Calculated properties

Within r2SCAN with HSE06 band edges, O on Sb's site in LaZnSbO [P4/nmm] (in the growth that favours it most) is found to have a defect formation energy ΔHD,q (q = +1, EF = EV) of 1.81 eV, a defect formation energy ΔHD,q (q = 0, EF = EV) of 1.66 eV, a defect formation energy ΔHD,q (q = -1, EF = EV) of 1.67 eV, a defect formation energy ΔHD,q (q = -2, EF = EV) of 2.51 eV and a defect formation energy ΔHD,q (q = -3, EF = EV) of 3.11 eV.
Within DFT-HSE06, a Li_Al-Mg_Al pair in aluminum nitride is found to have a binding energy of the complex for (Li_Al–Mg_Al)[+] from Li_Al[+] + Mg_Al[0] (positive if bound) of 0.34 eV, a binding energy of the complex for (Li_Al–Mg_Al)[0] from Li_Al[0] + Mg_Al[0] (positive if bound) of 0.47 eV, a binding energy of the complex for (Li_Al–Mg_Al)[−] from Li_Al[0] + Mg_Al[−] (positive if bound) of 0.22 eV, a binding energy of the complex for (Li_Al–Mg_Al)[2−] from Li_Al[−] + Mg_Al[−] (positive if bound) of -0.27 eV and a binding energy of the complex for (Li_Al–Mg_Al)[3−] from Li_Al[2−] + Mg_Al[−] (positive if bound) of -1.17 eV.